Simulation summary

- tetragonal SnZn₂Pd₄Hf (P4/mmm): r²SCAN interband ε2 (0.5 eV) 50, interband ε2 (0.75 eV) 31, interband ε2 (1 eV) 19, interband ε2 (1.25 eV) 20, interband ε2 (1.5 eV) 15, interband ε2 (2 eV) 11
- orthorhombic HgCd₂ZnSe₄ (Pmm2): GLLB-SC hole mass (harmonic mean over directions) 0.180 m_e
- monoclinic C₁₀H₁₂MnN₂O₈S₂ (P2₁/c): r2SCAN+rVV10 elastic constant (C44) 7.3 GPa, elastic constant (C55) 11.2 GPa, elastic constant (C66) 13.3 GPa, elastic constant (C15) 16.0 GPa, elastic constant (C25) 6.9 GPa, elastic constant (C35) 7.6 GPa
- monoclinic LaCa₅N₄ (C2/m): r²SCAN nearest neighbours (Ca–N) 2.37 Å, nearest neighbours (La–N) 2.61 Å